DFT results

Positive charge carriers (holes) in LiHgPO₄ (#113) was studied in r2SCAN with spin–orbit coupling, where its maximum S²σ/τ at 300 K equals 27 ×10¹⁰ W/(m K² s), its maximum S²σ/τ at 600 K equals 54 ×10¹⁰ W/(m K² s) and its maximum S²σ/τ at 900 K equals 68 ×10¹⁰ W/(m K² s).
Within r2SCAN+rVV10, Sr₄Se₃ (#166) is found to have a layer exfoliation energy of 71.3 meV/Å^2, an exfoliation energy of 170 meV atom⁻¹, a monolayer density of states at the Fermi level of 0.50 per eV per atom, a monolayer WF of 3.57 eV and an out-of-plane distance between a layer's outermost nuclei of 11.02 Å.
SrCrAsO₆ (#149) was studied in r2SCAN+U, where its frequency of the highest phonon mode equals 749 cm-1, its highest long-wavelength LO phonon frequency ωLO equals 741 cm-1, its phonon band center equals 395 cm-1, its θD (from mean phonon frequency) equals 759 K, its width of the widest forbidden frequency range between phonon bands equals 26 cm-1 and its zero-point energy correction equals 73.5 meV atom⁻¹.
A (010)-oriented surface of LaAsS (#62) (9.8-Å-thick slab) was studied in PET-OMat-S (machine-learned potential), where its surface formation energy equals 1.07 J/m².
Within DFT (r2SCAN), YMgInAl (#47) is found to have a N_4d(EF) of Y in states/(eV·Y atom) of 0.55, a N_5s(EF) of In in states/(eV·In atom) of 0.020, a N_5p(EF) of In in states/(eV·In atom) of 0.22 and a N_3p(EF) of Al in states/(eV·Al atom) of 0.21.
Within r2SCAN+rVV10, Ca₃Te₂Se (#71) is found to have a per-axis rms displacement of Ca atoms from equilibrium at 0 K of 0.054 Å, a per-axis rms displacement of Te atoms from equilibrium at 0 K of 0.039 Å and a per-axis rms displacement of Se atoms from equilibrium at 0 K of 0.045 Å.
Within r2SCAN with HSE06 band edges, a vacancy on the yttrium sublattice (VY) in 3R delafossite YCuO₂ (defect formation energy minimized over growth conditions) (remark: further charges may be stable) is found to have a ΔEf(q = -2) with the Fermi energy at the VBM of 5.95 eV and a ΔEf(q = -3) with the Fermi energy at the VBM of 7.44 eV.
Within DFT (r2SCAN), ordered Ti₅Ge₁.₅Si₁.₅ (#189) is found to have a shear modulus of elasticity of 95.8 GPa, a modulus of elasticity in tension of 235 GPa, a Poisson ratio of 0.23, a mass density of 5.17 g/cm3, a bulk modulus B of 143 GPa and a universal anisotropy index A^U of 0.11.
Bi substituting for Sb in Ga5AlAs5Sb (Cm) (1 in 4) was studied in GW (G0W0@r2SCAN), where its theoretical max. energy gap near EF equals 1.232 eV and its theoretical energy gap between occupied and unoccupied states equals 1.232 eV.
BaCaGa₄O₈ (#44) (at 20 GPa) was studied in HLE17, where its theoretical band-gap energy equals 4.69 eV.
Within DD-RSH-CAM, interstitial In in In2Se3 (Cc) (remark: further charges may be stable) is found to have a (+/3+) transition level above the valence band of 1.30 eV, a (+/3+) transition level below the conduction band of 0.51 eV, a (0/+) donor level above the valence band of 1.80 eV and a (0/+) donor level below the conduction band of 0.02 eV.
Zr₅Sn₃N (#193) was studied in DFT (r2SCAN), where its small-sphere absorption in water over the 400–700 nm range equals 13 μm²/μm³ and its small-sphere absorption in water over the 700–1350 nm range equals 5.2 μm²/μm³.
La₆PtBi₂ (#189) was studied in r2SCAN+rVV10, where its theoretical band-gap energy equals 0.00 eV.
Within DFT (r2SCAN), Cu₃Zn₂ (#12) is found to have a small-sphere absorption in water over the 400–700 nm range of 25 μm²/μm³ and a small-sphere absorption in water over the 700–1350 nm range of 0.59 μm²/μm³.
Sc3ZrSn2 (P-4m2) was studied in DFT (r2SCAN), where its density of states at the Fermi energy including spin-orbit interaction equals 0.26 per eV per atom.
Within r2SCAN with HSE06 band edges, substitutional carbon on the arsenic site (CAs) in BaZnAsF (#129) (remark: further charges may be stable) is found to have an unpaired-spin count for q = 0 of 1 and an unpaired-spin count for q = -1 of 0.00.
A (011̄2)-oriented surface of ordered Hf₀.₅Ti₀.₅F₃ (#166) (F termination above HfTiF₄) was studied in r2SCAN+U, where its μ_loc (topmost Ti atoms) equals 1.39 μ_B.
Within DFT (r2SCAN), Ca₂Au₄GaAl₃ (#115) is found to have a dNN(Au–Al) of 2.50 Å, a dNN(Au–Ga) of 2.61 Å and a dNN(Ca–Au) of 3.32 Å.
BaZnMnTe3 (Cmcm) was studied in r2SCAN+rVV10, where its average partial charge on barium by Bader partitioning equals 1.40 e, its average partial charge on zinc by Bader partitioning equals 0.55 e, its average partial charge on manganese by Bader partitioning equals 1.06 e and its average partial charge on tellurium by Bader partitioning equals -1.00 e.
RbPuV2O8 (C2/m) was studied in r2SCAN+U, where its rubidium electric field gradient (Vzz) equals -3.38 ×10²¹ V/m², its EFG asymmetry parameter η at the Rb site equals 0.21, its Rb quadrupolar coupling constant CQ (absolute value) equals 10.9 MHz, its highest NQR transition frequency for Rb equals 5.50 MHz, its vanadium electric field gradient (Vzz) equals -2.93 ×10²¹ V/m² and its EFG asymmetry parameter η at the V site equals 0.63.
Mg4V2O9 (P-3c1) (at 600 K) was studied in DFT (r2SCAN), where its wavenumber below which vibrational modes carry 50% of the heat current equals 97 cm-1 and its wavenumber below which vibrational modes carry 90% of the heat current equals 265 cm-1.
Sr₂TiPd₃As₄ (#115) was studied in DFT (r2SCAN), where its maximum spin moment within an atomic sphere equals 0.31 μ_B.
C₁₀H₄Br₄N₂ (#9) was studied in hybrid DFT (HSE06), where its theoretical band-gap energy equals 4.18 eV.
Ca2Pt3Si5 (Ibam) was studied in DFT (r2SCAN), where its N_3d(EF) of Ca in states/(eV·Ca atom) equals 0.22, its N_5d(EF) of Pt in states/(eV·Pt atom) equals 0.17 and its N_3p(EF) of Si in states/(eV·Si atom) equals 0.25.
the 2D heterostructure MgAl₂S₄/ZrS₃ was studied in r2SCAN+rVV10 with HSE06 band edges (remark: this method failed a lab check: barrier for holes), where its band offset VBM(ZrS₃) − VBM(MgAl₂S₄) equals -0.680 eV.
HfZrCu2Ge4 (P4mm) was studied in DFT (r2SCAN), where its average interband ε₂ between 800 and 2500 nm equals 29.
Within DFT (r2SCAN), DyH₂ (#225) is found to have a wavelength of the reflectance dip of 680 nm and a reflectance at the dip minimum of 1 %.
Within DFT (r2SCAN), Mg₄Au₅Al (#123) is found to have a small-sphere absorption in water over the 400–700 nm range of 7.2 μm²/μm³ and a small-sphere absorption in water over the 700–1350 nm range of 2.2 μm²/μm³.
Hf₂V₃Co (#166) was studied in DFT (r2SCAN), where its volume per atom equals 15.4 Å^3/atom.
Within r2SCAN+rVV10, CsBaNbSe₄ (#11) is found to have a distance to the convex hull of 0.0 meV atom⁻¹, a cohesive energy (E_coh) of 4.49 eV per atom and a mass density of 4.62 g/cm3.
CsLaCuO3 (C2/m) was studied in DFT (r2SCAN), where its distance to the convex hull equals 16 meV atom⁻¹, its cohesive energy (E_coh) equals 5.01 eV per atom and its mass density equals 6.10 g/cm3.
Within DFT (r2SCAN), VCrRhPt (#119) is found to have a total magnetic moment per atom of 0.00 Bohr magnetons per atom.